DFT results

Task: estimate the r2SCAN meta-GGA result for K8Na3Tl13 (space group R-3m).
Answer: states at the Fermi level 0.20 per eV per atom

Task: estimate the r2SCAN meta-GGA result for TiPdZn (space group P6_3/mmc).
Answer: states at the Fermi level 0.46 per eV per atom

Task: estimate the r2SCAN meta-GGA result for CaY2Ag (space group P4mm).
Answer: states at the Fermi level 0.51 per eV per atom

Task: estimate the r2SCAN meta-GGA result for Ca3Pd4In4 (space group Immm).
Answer: states at the Fermi level 0.43 per eV per atom

Q: What does r2SCAN meta-GGA give for Ca2Au6GeSi (space group Pmmn)?
A: The states at the Fermi level is 0.29 per eV per atom.

Q: What does r2SCAN meta-GGA give for YNi4Pt (space group Cmmm)?
A: The states at the Fermi level is 0.70 per eV per atom.

Q: What does r2SCAN meta-GGA give for FrPtTl (space group C2/m)?
A: The states at the Fermi level is 0.48 per eV per atom.

Task: estimate the r2SCAN meta-GGA result for Ba2Zn4Ga3Al (space group P-4m2).
Answer: states at the Fermi level 0.42 per eV per atom

Task: estimate the r2SCAN meta-GGA result for Mg5Rh4Ir (space group P4/mmm).
Answer: states at the Fermi level 0.52 per eV per atom

Task: estimate the r2SCAN meta-GGA result for SrAu2In4 (space group Cmmm).
Answer: states at the Fermi level 0.31 per eV per atom

Q: What does r2SCAN meta-GGA give for Cu6Ag (space group Immm)?
A: The states at the Fermi level is 0.30 per eV per atom.

Task: estimate the r2SCAN meta-GGA result for HfZrMoZn (space group P4mm).
Answer: states at the Fermi level 0.86 per eV per atom